InAlRu₂Mg₄ (C2/m) by TM -> density of states within about 0.4 eV of the Fermi level 0.545 states/eV per atom
Au₂ThK₂Te₄ (C2/m) by DFT (PBEsol) (remark: without LO-TO splitting) -> highest zone-center phonon frequency 155 cm⁻¹
2H-AlN, Fe substituting for Al (FeAl) by r2SCAN with HSE06 band edges -> emission width at 300 K (hole capture at charge -1) 0.56 eV
CuMn2O6 (P-31m) by r2SCAN+U+rVV10 -> wavelength (dip in reflectance) 740 nm, reflectance (dip in reflectance) 22 %